Mn5Cr3Ti4 (Amm2); r²SCAN; E_form -0.1 eV/atom
W7Sc8Gd8TeO48 (P1); r²SCAN; E_form -3.2 eV/atom
Na2CuSnCl6 (R3); optB88-vdW (remark: doubtful: it includes the strain energy of another functional's geometry); E_form -1.4 eV/atom
FeLa3Sr (Pm-3m); r²SCAN; E_form 0.2 eV/atom
Mo5S2Se4Te4 (P3m1); HSE (remark: doubtful: it includes the strain energy of another functional's geometry); E_form -0.3 eV/atom
Ir3Cu (Cmmm); r²SCAN; E_form 0.1 eV/atom
PbEu3N (Pm-3m); r²SCAN+rVV10; E_form -1.0 eV/atom
MgCsAt3 (P63/mmc); r²SCAN+rVV10; E_form -1.2 eV/atom
Ni2Ge (Pmmn); DFT-LDA (remark: doubtful: it includes the strain energy of another functional's geometry); E_form -0.3 eV/atom; vs experiment: Ni2Ge (Pnma): formation enthalpy -110.1 kJ/mol
Ni3GeS4 (Pc); HSE (remark: doubtful: it includes the strain energy of another functional's geometry); E_form -0.3 eV/atom
Al4Sc3YO12 (Pm); HSE; E_form -3.4 eV/atom
ZrSeTe (C2/m); r²SCAN+D3(BJ); E_form -1.3 eV/atom
HgCuH2F6 (P21/c); r²SCAN; E_form -1.7 eV/atom
La2GaP (Cmcm); r²SCAN+rVV10; E_form -1.2 eV/atom
Cd6MnO8 (Fm-3m); r²SCAN+U; E_form -1.4 eV/atom
Ta4C2PS (P-6m2); DFT-LDA (remark: doubtful: it includes the strain energy of another functional's geometry); E_form -0.9 eV/atom
alpha-W2LuKO8; r²SCANh; E_form -2.7 eV/atom
Zr3Co2Ge4 (C2/m); r²SCAN; E_form -0.6 eV/atom
CaSr3BaO5 (Cm); r²SCAN+D3(BJ) (remark: doubtful: it includes the strain energy of another functional's geometry); E_form -3.0 eV/atom
AuRuTi4 (P4/mmm); rMS-RPBEl; E_form -0.5 eV/atom
ScTi3V4Mo4B8C4 (Amm2); GGA-PBEsol; E_form -0.8 eV/atom
kappa-phase W4Hf9B; GGA-PBEsol; E_form -0.2 eV/atom
CoBi2O6 (P42/mnm); r²SCAN+U; E_form -1.1 eV/atom
AgIn(Se1−xSx)2 (x = 0.375) (I-42d), random solid solution; r²SCAN+rVV10; E_form -0.5 eV/atom
InCo5Y12 (Immm); r²SCAN; E_form -0.2 eV/atom
LiCdInBr4 (P21/m); r²SCAN+rVV10; E_form -1.1 eV/atom
Sn2RbCs2I7 (I4/mmm); r²SCAN+rVV10; E_form -1.1 eV/atom
Ga3AlZn4O10 (Fmm2); GGA-PBEsol; E_form -1.7 eV/atom
V2ScGdO8 (I-4m2); r²SCAN; E_form -3.2 eV/atom
PdAu4 (C2/m); r²SCAN; E_form -0.1 eV/atom
Al3P2Bi (P-4m2); PET-MAD-S 1.6 (machine-learned potential); E_form -0.4 eV/atom
Zn3MgSi4As8 (P1); r²SCAN+rVV10; E_form -0.3 eV/atom